| compound | space group | functional | remark | result |
|---|---|---|---|---|
| Al2Cu3Mo3 | P-4m2 | PET-OMat-S (machine-learned potential) | - | cell volume 113.1 Å³; number of formula units Z 1 |
| copper | - | CHGNet 0.3.0 (machine-learned potential) | - | cell volume (4 atoms) 47.31 Å³ |
| BCCuRu | Amm2 | DFT-PBEsol | - | cell volume (Z = 2) 72.08 Å³ |
| Cl6CsPb2Rb | P4/mmm | PET-OMat-S (machine-learned potential) | - | cell volume 374.5 Å³; number of formula units Z 1 |
| Cu2CdPbSTe3 | Cm | DFT-HSE06 | - | cell volume (16 atoms) 459.7 Å³ |
| lithium orthogermanate | Cmcm | mBEEF | - | cell volume (Z = 4) 339.2 Å³; volume per atom 9.422 Å³ |
| CdHg4Se3Te2 | Imm2 | DFT-PBEsol | - | cell volume 618.7 Å³; number of formula units Z 2 |
| hcp rhodium | P63/mmc | DFT-PBE | - | cell volume 28.18 Å³; number of atoms in the cell 2 |
| CaTiO3 | Imma | rigid-ion Morse (force field) | - | cell volume 225.6 Å³; number of atoms in the cell 20 |
| K2NbO6Ta | P4mm | SevenNet-l3i5 (machine-learned potential) | - | cell volume (10 atoms) 133.8 Å³; volume per atom 13.38 Å³ |
| BaSn2AsN | P-3m1 | DFT-r2SCAN | - | cell volume 341.2 Å³; number of formula units Z 2 |
| GdKO2 | R-3m | PET-OMat-S (machine-learned potential) | - | cell volume (hexagonal axes, 12 atoms) 204.6 Å³ |
| AlF6Na2Rb | P21/c | DFT-r2SCAN | - | cell volume 277.2 Å³; number of formula units Z 2 |
| AgCo4Sn | F-43m | DFT-HSE06 | doubtful | cell volume (Z = 4) 353.6 Å³ |
| CsCuNa2O2 | I4/mmm | r²SCAN+rVV10 | - | cell volume (Z = 2) 207.4 Å³ |
| 2H-germanium | - | DFT-r2SCAN | - | cell volume (4 atoms) 91.29 Å³ |